{"formula": "rhombohedral LiV₅O₇F", "sg": "R3m, rhombohedral", "xc": "r2SCAN+U", "remark": "the magnetic order is undecided", "magnetic moment [μB/formula unit]": 0.00}
{"formula": "orthorhombic cerium monosilicide", "sg": "Pnma, orthorhombic", "xc": "r2SCAN+rVV10", "remark": "in its own antiferromagnetic order", "total magnetic moment [μB per formula unit]": 0.00}